formula & symmetry & system & theory & result \\
\hline
Ir12Co2Ni & I4/m & (001)-plane biaxial strain: -0.8% & PBEsol+DMFT & largest long-lived d-shell local moment in the paramagnetic state 0.541 μ_B; largest instantaneous d-shell magnetic moment 1.572 μ_B; mass enhancement factor 1.274 \\
cubic perovskite SrFeO3 & Pm-3m & Sc(Fe), on 1 of 7 sublattice sites & PBEsol+DMFT & largest long-lived d-shell local moment in the paramagnetic state 3.588 μ_B; largest instantaneous d-shell magnetic moment 3.764 μ_B \\
TaNi4Zn & F-43m & - & PBEsol+DMFT & largest long-lived d-shell local moment in the paramagnetic state 0.073 μ_B; largest instantaneous d-shell magnetic moment 1.016 μ_B; mass enhancement factor 1.344 \\
NbIrCuAl & F-43m & - & PBEsol+DMFT & largest long-lived d-shell local moment in the paramagnetic state 0.054 μ_B; largest instantaneous d-shell magnetic moment 1.707 μ_B; mass enhancement factor 1.067 \\